Computed values

1. Zr₃IrGa₅ intermetallic (P6̄2m): r²SCAN energy above hull 0.0 meV/atom, cohesive energy 5.01 eV/atom, states at Fermi level 0.33 per eV per atom, unenhanced Sommerfeld coefficient 6.93 mJ/(mol K²), density 8.67 g/cm³, formation energy with spin-orbit coupling -0.741 eV/atom
2. neptunium plutonium nitride Np₆PuN₁₂ (R3̄): r²SCAN energy above hull 20 meV/atom, cohesive energy 5.96 eV/atom, states at Fermi level 0.26 per eV per atom, unenhanced Sommerfeld coefficient 11.4 mJ/(mol K²), density 11.67 g/cm³
3. nickel manganese nitride NiMn₂N₂ (I4/mmm): r²SCAN energy above hull 0.0 meV/atom, cohesive energy 4.61 eV/atom, states at Fermi level 0.23 per eV per atom, unenhanced Sommerfeld coefficient 2.70 mJ/(mol K²), density 6.70 g/cm³
4. BaAg2ZnGa (Imm2): r²SCAN energy above hull 67 meV/atom, cohesive energy 2.66 eV/atom, states at Fermi level 0.49 per eV per atom, unenhanced Sommerfeld coefficient 5.80 mJ/(mol K²), density 6.94 g/cm³
5. Sc₃SiSe (P2₁/m): r²SCAN energy above hull 102 meV/atom, cohesive energy 4.92 eV/atom, states at Fermi level 0.81 per eV per atom, unenhanced Sommerfeld coefficient 9.50 mJ/(mol K²), density 3.66 g/cm³
6. Tm₅NiPb₃ intermetallic (P6₃/mcm): r²SCAN (remark: 4f levels left out) energy above hull 8 meV/atom, states at Fermi level 0.69 per eV per atom, unenhanced Sommerfeld coefficient 14.58 mJ/(mol K²), density 11.02 g/cm³, formation energy with spin-orbit coupling -0.647 eV/atom
7. aluminum hafnium sulfide AlHf₄S₈ (F4̄3m): r²SCAN energy above hull 34 meV/atom, cohesive energy 5.69 eV/atom, states at Fermi level 0.32 per eV per atom, unenhanced Sommerfeld coefficient 9.8 mJ/(mol K²), density 6.10 g/cm³, formation energy with spin-orbit coupling -1.638 eV/atom
8. AgNi2IrO6 (R3): r2SCAN+U energy above hull 86 meV/atom, states at Fermi level 0.34 per eV per atom, unenhanced Sommerfeld coefficient 8.1 mJ/(mol K²), density 7.86 g/cm³, formation energy with spin-orbit coupling -0.831 eV/atom
9. silver scandium sulfide AgSc₂S₄ (Fd3̄m): r²SCAN energy above hull 75 meV/atom, cohesive energy 4.78 eV/atom, states at Fermi level 0.41 per eV per atom, unenhanced Sommerfeld coefficient 6.79 mJ/(mol K²), density 3.56 g/cm³
10. niobium palladium phosphide NbPdP (Pnma): r²SCAN energy above hull 95 meV/atom, cohesive energy 5.37 eV/atom, states at Fermi level 0.24 per eV per atom, unenhanced Sommerfeld coefficient 1.68 mJ/(mol K²), density 8.62 g/cm³
11. CrMn₂Ir intermetallic (P4/mmm): r²SCAN energy above hull 7 meV/atom, cohesive energy 4.61 eV/atom, states at Fermi level 0.31 per eV per atom, unenhanced Sommerfeld coefficient 2.92 mJ/(mol K²), density 10.49 g/cm³, formation energy with spin-orbit coupling -0.338 eV/atom
12. Ti₄GaSn intermetallic (P6̄m2): r²SCAN energy above hull 41 meV/atom, cohesive energy 4.54 eV/atom, states at Fermi level 0.61 per eV per atom, unenhanced Sommerfeld coefficient 8.58 mJ/(mol K²), density 6.12 g/cm³, formation energy with spin-orbit coupling -0.396 eV/atom
13. barium cobalt carbide Ba₃CoC₄ (C2/m): r²SCAN energy above hull 42 meV/atom, cohesive energy 5.23 eV/atom, states at Fermi level 0.34 per eV per atom, unenhanced Sommerfeld coefficient 6.48 mJ/(mol K²), density 5.09 g/cm³
14. Sc₅Pd₄In intermetallic (P4/mmm): r²SCAN energy above hull 13 meV/atom, cohesive energy 4.73 eV/atom, states at Fermi level 0.61 per eV per atom, unenhanced Sommerfeld coefficient 14.3 mJ/(mol K²), density 6.77 g/cm³
15. strontium gallium germanide Sr₃Ga₂Ge₄ (C2/m): r²SCAN energy above hull 37 meV/atom, cohesive energy 3.53 eV/atom, states at Fermi level 0.07 per eV per atom, unenhanced Sommerfeld coefficient 1.53 mJ/(mol K²), density 5.20 g/cm³
16. nickel chromium sulfide NiCr₂S₄ (Fd3̄m): r²SCAN energy above hull 11 meV/atom, cohesive energy 4.24 eV/atom, states at Fermi level 0.62 per eV per atom, unenhanced Sommerfeld coefficient 10.15 mJ/(mol K²), density 4.11 g/cm³
17. LaScGa (Cmcm): r²SCAN energy above hull 64 meV/atom, cohesive energy 4.08 eV/atom, states at Fermi level 0.57 per eV per atom, unenhanced Sommerfeld coefficient 4.05 mJ/(mol K²), density 5.16 g/cm³
18. calcium cobalt arsenide CaCoAs₂ (P4/nmm): r²SCAN energy above hull 58 meV/atom, cohesive energy 3.83 eV/atom, states at Fermi level 0.45 per eV per atom, unenhanced Sommerfeld coefficient 4.24 mJ/(mol K²), density 5.43 g/cm³
19. HfPtCuAl intermetallic (F4̄3m): r²SCAN energy above hull 47 meV/atom, cohesive energy 5.67 eV/atom, states at Fermi level 0.33 per eV per atom, unenhanced Sommerfeld coefficient 3.08 mJ/(mol K²), density 12.34 g/cm³, formation energy with spin-orbit coupling -0.791 eV/atom
20. TiMn₂ intermetallic (P6₃/mmc): r²SCAN energy above hull 0.0 meV/atom, cohesive energy 3.85 eV/atom, states at Fermi level 0.56 per eV per atom, unenhanced Sommerfeld coefficient 3.96 mJ/(mol K²), density 6.16 g/cm³
21. bismuth iridium oxide Bi₅Ir₂O₁₂ (C2/m): r²SCAN energy above hull 47 meV/atom, cohesive energy 4.27 eV/atom, states at Fermi level 0.24 per eV per atom, unenhanced Sommerfeld coefficient 10.6 mJ/(mol K²), density 9.79 g/cm³, formation energy with spin-orbit coupling -1.010 eV/atom
22. MnPd₆Ag₃ intermetallic (P2₁/m): r²SCAN energy above hull 46 meV/atom, cohesive energy 3.79 eV/atom, states at Fermi level 0.39 per eV per atom, unenhanced Sommerfeld coefficient 9.1 mJ/(mol K²), density 10.81 g/cm³
23. cesium beryllium chloride Cs₃Be₂Cl₈ (R3̄m): r2SCAN+rVV10 energy above hull 77 meV/atom, cohesive energy 3.49 eV/atom, states at Fermi level 1.02 per eV per atom, unenhanced Sommerfeld coefficient 31.2 mJ/(mol K²), density 3.06 g/cm³
24. Hf₂Zr intermetallic (Cmcm): r²SCAN energy above hull 19 meV/atom, cohesive energy 6.13 eV/atom, states at Fermi level 0.64 per eV per atom, unenhanced Sommerfeld coefficient 4.50 mJ/(mol K²), density 10.91 g/cm³, formation energy with spin-orbit coupling 0.002 eV/atom